Task: estimate the r2SCAN+rVV10 result for amorphous Ge12As7S81 (at.%) (remark: a learned potential made the glass).
Answer: Born effective charge averaged over As atoms 1.56 e, Born effective charge averaged over Ge atoms 2.47 e and Born effective charge averaged over S atoms -0.49 e